Crystal	Space group	Functional	Result
C15 HoIr2	-	r2SCAN meta-GGA	volume of the conventional unit cell 423.1 Å³; number of atoms in the cell 24
TaCo3B2	P6/mmm, no. 191	HSE12s	volume of the conventional unit cell (6 atoms) 56.67 Å³; volume per atom 9.446 Å³
Lu	P63/mmc	PET-MAD-S 1.6 (machine-learned potential)	volume of the conventional unit cell (2 atoms) 56.24 Å³
LuFeB4	Pbam	r2SCAN meta-GGA	volume of the conventional unit cell 218.9 Å³; number of atoms in the cell 24
GdC2	C2/c, no. 15	HSE06 hybrid DFT	volume of the conventional unit cell 175.5 Å³; number of formula units Z 4
LiMg2Pt2P2	P-4m2, no. 115	r2SCAN meta-GGA	volume of the conventional unit cell 108.1 Å³; number of formula units Z 1
Sn3GeO8	Cmmm, no. 65	revPBE	volume of the conventional unit cell 287.4 Å³; number of formula units Z 2
KCoC4O4	I-4, no. 82	PET-OMat-S (machine-learned potential)	volume of the conventional unit cell (Z = 2) 360.8 Å³